Computed values

Compound  Space group  Theory  Result
Eu2GeI6  P-31m, #162  r²SCAN+rVV10  single-layer ionisation potential 4.25 eV; electron affinity of the monolayer 2.91 eV; net magnetic moment of the monolayer 14 μB per formula unit; geometric thickness of one layer (without vdW radii) 3.57 Å; layer strain upon isolation from the bulk 0.0 %; bulk layer spacing d 6.98 Å
SrSnBr4  C2/m  r²SCAN+rVV10  single-layer ionisation potential 6.62 eV; electron affinity of the monolayer 3.64 eV; geometric thickness of one layer (without vdW radii) 3.23 Å; bulk layer spacing d 6.19 Å; minimum interlayer atom–atom distance 3.92 Å